Simulation summary

Compound, Space group, Theory, Index of refraction for a-polarized light, Refractive index nb (E ∥ b), n (E ∥ c)
La2Se2S, Cmc21, r2SCAN and r2SCAN+rVV10, 2.683, 2.742, 2.643